First-principles data

## cesium silver silicide Cs3AgSi4 (Pmmn)
r²SCAN results
magnetic moment: 0.00 μB/formula unit

## Li2ScTiB6 (P3m1)
r²SCAN results
magnetic moment: 0.00 μB/formula unit

## CsYbSe2 (P63/mmc)
r²SCAN+rVV10 results
total spin moment per formula unit: 0.00 μB

## Sr-Mn-Sn compound SrMn2Sn2 (I4/mmm)
PBEsol+SOC results
total magnetic moment per formula unit: 0.00 μB